Simulation summary

Within r2SCAN+rVV10, amorphous 26.5La₂O₃–25Al₂O₃–48.5HfO₂ (mol%) (remark: a learned potential made the glass) is found to have a specific heat capacity in the harmonic approximation at 500 K of 0.419 J/(g K) and a specific heat capacity in the harmonic approximation at 600 K of 0.433 J/(g K).
Within r2SCAN+rVV10, amorphous C₆₁H₃₉ (1.654 g/cc) (remark: a learned potential made the glass) is found to have a specific heat capacity in the harmonic approximation at 500 K of 1.67 J/(g K) and a specific heat capacity in the harmonic approximation at 600 K of 1.91 J/(g K).